{"compound": "Li2HgSiTe4", "space_group": "I-4, no. 82", "system": "wavelength: 10600", "method": "at 10600 nm, r2SCAN carried to HSE06's gap by Miller's rule", "maximum phase-matched d_eff at 10600 nm [pm/V]": 39.03, "squared phase-matched non-linear coefficient over refractive index cubed at 10600 nm [pm²/V²]": 99.431, "orientationally averaged second-order non-linear coefficient d for a 10600 nm pump [pm/V]": 38.93, "d_max at 10600 nm for E(2ω) ∥ E(ω) [pm/V]": 53.19}